Calculated properties

| compound | space group | method | remark | result |
|---|---|---|---|---|
| La2Mn2O5 | Pbam, no. 55 | r²SCAN | another spin order may be lower | total magnetic moment 8.00 μB/formula unit |
| Sr3CaB8O16 | P2, no. 3 | r²SCAN | - | total magnetic moment per formula unit 0.00 μB |
| ZrSn2Te4 | Pbam | r2SCAN+rVV10 | - | net moment per formula unit 0.00 μB |
| hexagonal Mn3Ge | P63/mmc, no. 194 | LAK | - | net magnetic moment 10.73 μB/formula unit |
| AgSnBr3 | R3c | r2SCAN+rVV10 | - | magnetic moment per formula unit 0.00 μB |
| Zr3N | R-3c | r²SCAN | - | net magnetic moment 0.00 μB/formula unit |
| Pb4Sb2Te2S5 | R-3m, no. 166 | r2SCAN+rVV10 | - | magnetic moment per formula unit 0.00 μB |
| Zr3Mo2Ga3B | P63/mcm, no. 193 | r²SCAN | - | net magnetisation 0.00 μB per formula unit |
| Ce6PaO12 | R-3, no. 148 | r²SCAN | the magnetic order is undecided | total magnetic moment 5.00 μB per formula unit |
| Cu3SCl2 | Imm2 | r²SCAN | - | total spin moment per formula unit 0.00 μB |
| Ni3MnCl8 | R-3m | r2SCAN+U+rVV10 | - | net moment 0.00 μB/formula unit |
| NaPd2Te3 | P-3m1 | r2SCAN+rVV10 | - | total magnetic moment 0.00 μB/formula unit |
| Co3CAs | Cmcm, no. 63 | GGA-PBE | - | total magnetic moment 0.00 μB per formula unit |
| Y5S6 | C2/m, no. 12 | r2SCAN+rVV10 | - | magnetic moment 0.00 μB per formula unit |
| Cr2OTeI2 | Pmm2, no. 25 | rev-vdW-DF2 | another spin order may be lower | net moment 6.09 μB/formula unit |
| Ba2HfS4 | I4/mmm, no. 139 | r²SCAN | - | total spin moment per formula unit 0.00 μB |
| RbMnTiCl6 | C2/c, no. 15 | r2SCAN+U+rVV10 | - | net magnetisation 6.00 μB per formula unit |
| Ba2Mn2ZnAs2O2 | I4/mmm, no. 139 | r²SCAN | - | magnetic moment 0.00 μB per formula unit |
| Mn2GaAl | P4/mmm, no. 123 | PBEsol+SOC | other calculations of this phase find no net moment | net moment 3.65 μB/formula unit |
| La2AlFeO6 | P4/mmm, no. 123 | GGA-PBE | another spin order may be lower | net magnetic moment 2.5 μB per formula unit |
| W2VSnS8 | P3m1, no. 156 | rev-vdW-DF2 | another spin order may be lower | net magnetic moment 0.91 μB/formula unit |
| Rh2Se3 | Pbcn, no. 60 | r²SCAN | - | total spin moment per formula unit 0.00 μB |
| GdCoGe3 | Fmm2 | r²SCAN | another spin order may be lower | net magnetisation 6.95 μB per formula unit |
| InGa4N5 | I-4, no. 82 | HSE | - | net magnetisation 0.00 μB per formula unit |